{"compound": "Ag2LuBiS4", "space_group": "R-3m, No. 166", "method": "r2SCAN+rVV10", "magnetic moment per formula unit [μB]": 0.00}
{"compound": "hexagonal Laves phase YOs2", "method": "vdW-DF3-opt2", "magnetic moment per formula unit [μB]": 0.00}
{"compound": "Mn2CoZn", "space_group": "P4mm, No. 99", "method": "LDA", "net magnetic moment [μB per formula unit]": 6.57}
{"compound": "Ra2CoF6", "space_group": "I4/mmm, No. 139", "method": "r2SCAN+U", "total magnetic moment [μB per formula unit]": 0.00}
{"compound": "V20B6C3", "space_group": "Amm2, No. 38", "method": "r2SCAN", "total magnetic moment [μB per formula unit]": 0.00}
{"compound": "B20 CrSi", "method": "rVV10", "M_tot per f.u. [μ_B]": 0.00}
{"compound": "Ag2SrSiTe4", "space_group": "I-42m", "method": "HSE06", "total magnetic moment [μB/formula unit]": 0.00}
{"compound": "Y2PdGe6", "space_group": "C2/m, No. 12", "method": "r2SCAN", "total spin moment per formula unit [μB]": 0.00}
{"compound": "Zr3TiSb2", "space_group": "P-4m2, No. 115", "method": "r2SCAN", "net moment [μB/formula unit]": 0.00}
{"compound": "LiNiF3", "space_group": "Pnma, No. 62", "method": "LDA", "magnetic moment per formula unit [μB]": 0.00}
{"compound": "CuGa5O8", "space_group": "F-43m", "method": "PBEsol", "M_tot per f.u. [μ_B]": 0.13}
{"compound": "Nb4CrN5", "space_group": "R-3m, No. 166", "method": "AM05", "remark": "another spin order may be lower", "total magnetic moment [μB per formula unit]": 1.71}
{"compound": "Sr11O8", "space_group": "R-3m", "method": "r2SCAN+rVV10", "net moment [μB/formula unit]": 0.00}
{"compound": "CoSn2", "space_group": "I4/mcm, No. 140", "method": "PBE", "total magnetic moment per formula unit [μB]": 0.00}
{"compound": "FeCo4Al3", "space_group": "Im-3m, No. 229", "method": "r2SCAN", "magnetic moment [μB per formula unit]": 5.00}
{"compound": "MgMn2Cr2O8", "space_group": "C2/m, No. 12", "method": "r2SCAN", "magnetic moment [μB/formula unit]": 0.00}